Simulation summary

| formula | symmetry | system | method | remark | result |
|---|---|---|---|---|---|
| niobium oxytriiodide (NbOI<sub>3</sub>) | C2 | hole transport | r2SCAN + spin-orbit coupling | The undoped crystal's own electrons and holes change the coefficient by 10 μV/K or more up to 10¹⁹ per cm³ at 900 K, and the second set's often at heavier doping and lower temperature too. Those values hang on the gap, and on giving electrons and holes the same relaxation time. r2SCAN usually makes a gap too narrow. HSE06 gives these bands a gap of 1.42 eV | Seebeck coefficient α for a doping density of 1e+18/cm³ at 300 K 609 uV/K; Seebeck coefficient α for a doping density of 1e+19/cm³ at 300 K 411 uV/K; Seebeck coefficient α for a doping density of 1e+20/cm³ at 300 K 217 uV/K; Seebeck coefficient α for a doping density of 1e+21/cm³ at 300 K 40 uV/K |
| Ho<sub>5</sub>Ga<sub>3</sub> | P6<sub>3</sub>/mcm | - | r2SCAN | - | 5d orbital population per Ho atom (occupied states) 1.9; barycentre of the filled part of the Ho 5d band referenced to the Fermi energy -1.40 eV; 4s orbital population per Ga atom (occupied states) 1.2; barycentre of the filled part of the Ga 4s band referenced to the Fermi energy -5.93 eV; 4p orbital population per Ga atom (occupied states) 2.5; barycentre of the filled part of the Ga 4p band referenced to the Fermi energy -1.28 eV |
| BaAl<sub>2</sub>Si<sub>2</sub> | P-3m1 | - | r2SCAN | - | volume-normalised absorption cross-section of a small spherical particle in water over 400–700 nm 6.9 μm²/μm³; volume-normalised absorption cross-section of a small spherical particle in water over 700–1350 nm 3.3 μm²/μm³ |
| C<sub>5</sub>H<sub>5</sub>NIBr | P-1 | - | r2SCAN+rVV10 | - | mean atoms-in-molecules (AIM) basin volume for C 10.6 Å^3; mean atoms-in-molecules (AIM) basin volume for H 5.4 Å^3; mean atoms-in-molecules (AIM) basin volume for N 13.6 Å^3; mean atoms-in-molecules (AIM) basin volume for I 53.2 Å^3; mean atoms-in-molecules (AIM) basin volume for Br 36.5 Å^3 |
| Fe2RuIn3 | P4/mmm | - | LDA | - | D(E) averaged from about 0.2 eV below to about 0.2 eV above E<sub>F</sub> 1.134 states/eV per atom; spin polarization near the Fermi level -65.36 %; highest spin magnetic moment among all atomic sites 1.873 μB |
| NiZnGa | P4<sub>2</sub>/mmc | - | LDA | - | D(E) averaged from about 0.2 eV below to about 0.2 eV above E<sub>F</sub> 0.373 states/eV per atom |
| Bi<sub>2</sub>IrO<sub>6</sub> | R3 | - | r2SCAN | with spin-orbit coupling | E<sub>hull</sub> (compound itself excluded from the hull) 82 meV per atom |
| Sr2IrPt3As4 | P-4m2 | - | r2SCAN | - | volume per atom 19.7 Å³/atom |